Calculated properties

| Formula | Symmetry | System | Theory | Remark | Result |
|---|---|---|---|---|---|
| Mg1 Se2 | R-3m | biaxially strained by +1.2% in the (0001) plane | LDA | - | atomic volume 25 Å^3/atom |
| Bi2 Mg1 O6 Zr1 | R3 | - | r2SCAN | - | average self-force constant of Bi 184 N/m; average self-force constant of Mg 144 N/m; average self-force constant of Zr 362 N/m; average self-force constant of O 156 N/m |
| CoPS | Pbca | - | r2SCAN | - | Vzz(S) 7.88 ×10²¹ V/m²; quadrupole asymmetry parameter for sulfur 0.20; magnitude of e²qQ/h at the S site 13.2 MHz; highest S NQR frequency 6.65 MHz |
| Cu1 Ge4 La2 Pd1 | Amm2 | - | r2SCAN | - | rms Fermi velocity 0.51 ×10⁶ m/s; logarithmic average phonon frequency ω_log 12 meV; Allen–Dynes root-mean-square phonon frequency ω2 14 meV; λ⟨ω²⟩ 92 meV²; phonon energy at which the cumulative electron-phonon coupling λ(ω) reaches half its total 11 meV; ħω_max 29 meV |
| ordered Hg0.5Zn0.5Se | R3m | - | r²SCAN+rVV10 | - | shear modulus μ 19 GPa; modulus of elasticity in tension 51 GPa |
| Cs2LiVSe4 | Fddd | - | r²SCAN + SOC | - | spin-splitting energy ΔE (VB) 0.00 meV; valence-band spin-splitting coefficient α 0.00 eV Å; magnitude of the conduction-band spin splitting 0.00 meV; conduction band spin splitting parameter αc 0.00 eV Å |
| F2 O1 Pt1 | Pca21 | substitutional Cl on the O site, chemical potentials set by the host's decomposition products | r²SCAN+rVV10 with HSE06 band edges | further charges may be stable | defect formation enthalpy with the Fermi energy at midgap 2.56 eV |
| Sr2SiF8 | C2/m | - | r²SCAN+D4 | - | lowest q = 0 optical phonon frequency ν_opt (minus sign if imaginary) 76.13 cm-1; direction-averaged optical dielectric constant 2.042; static refractive index n(0) averaged over directions 1.429 |
| Br6 Hg1 K1 Mn1 | P-31c | - | r²SCAN+U+rVV10 | - | N(EF) with SOC 0.59 per eV per atom |
| As2 In5 P1 Sb2 | C2/m | - | PBEsol | - | unit-cell edge length a 13.56 angstrom; cell parameter along the b axis 3.990 angstrom; c-axis lattice parameter 10.42 angstrom; crystal density 6.895 g/cm3; average nearest-neighbor distance ⟨dNN⟩ 2.806 angstrom; angle β between the conventional lattice vectors a and c 121.5 degrees |
| dehydroxylated pyrophyllite (Al2Si4O11) | - | Si-on-Al antisite, in the growth environment that most promotes this defect | r²SCAN+rVV10 with HSE06 band edges | - | defect formation enthalpy with the Fermi energy at midgap 0.33 eV |
| F interstitial at the NiSi2(001)/Si(001) interface | - | sheet concentration of 0.84×10¹⁴ atoms/cm² | r2SCAN | another sort of site lies lower; an idealized interface; this method failed its lab check | impurity energy at the interface relative to the Si interior -1.15 eV; dopant energy at the interface relative to that in bulk NiSi2 -2.40 eV; dopant-induced shift of the electron Schottky barrier 0.09 eV |
| Sc2Pt3Sn | P-3m1 | - | r2SCAN | - | absorption cross section per unit volume of a small sphere in water from 400 to 700 nm 24 μm²/μm³; absorption cross section per unit volume of a small sphere in water from 700 to 1350 nm 4.7 μm²/μm³ |
| SnTe | Pnma | Sb on Sn's site | HSE06 | - | (1+/0) charge transition level above the VBM 0.47 eV; donor ionization energy (1+/0) 0.00 eV |
| Ga2 Si1 Te1 | I-42d | - | r2SCAN | - | lowest q = 0 optical phonon frequency ν_opt (minus sign if imaginary) 65.03 cm-1; direction-averaged lattice contribution to the thermal conductivity at room temperature 11.91 W/(m·K); κph(300 K) perpendicular to the c axis 11.92 W/(m·K) |
| Bi1 Hf1 Se1 | C2/m | - | r²SCAN+rVV10 | - | width of the hyperbolic frequency range 0.39 eV; absorptive part ε2 of the interband dielectric function averaged from 800 to 2500 nm 27 |
| Ag4 Al2 Ba1 Sr1 | Amm2 | 1:1 superlattice | r2SCAN | - | average distance d_avg from Sr to the 19 nearest atoms 3.800 angstrom |
| C3 Hf1 Si1 Ti3 | R3m | under uniaxial strain of +1% in the [0001] direction | HSE06 | - | atomic volume 12 Å^3/atom |
| SrLa2Ag2 | P4/mbm | - | r2SCAN | - | ρ × λ (worst axis) 21.5 ×10⁻¹⁶ Ω m² |
| ordered Na2Ba0.25Sr0.75 | P3m1 | - | r2SCAN | - | unscreened Drude ħω_p 3.13 eV; smallest principal value of unscreened ħω_p 2.43 eV; position of the lowest plasmon resonance 6.33 eV; plasmonic FOM (−Re ε/Im ε) at 633 nm 3.2; fraction of incident sunlight absorbed by an opaque specimen 18 %; luminous transmittance T_lum for a 10 nm thin film 72 % |
| Mg2Si5N8 | Cc | - | r2SCAN | - | highest electromechanical coupling k² in the thickness-shear mode 0.6 %; thin-film piezo coefficient e31f (max.) 0.30 C/m²; maximum energy harvesting figure of merit 1.0 GPa |
| Er1 Ge1 Pt1 | Pnma | - | r2SCAN | - | elastic modulus c44 75.6 GPa; elastic modulus c55 64.1 GPa; elastic modulus c66 46.4 GPa |
| SiO2–SrO glass (84 mol% SiO2, 16 mol% SrO) | - | - | r2SCAN | a learned potential made the glass | low-frequency dielectric constant 5.723 |
| Ag2 S4 Si1 Zn1 (110) | Pmn21 | thickness t = 10.0 Å | optB88-vdW | - | conduction band minimum below the vacuum level 3.4 eV |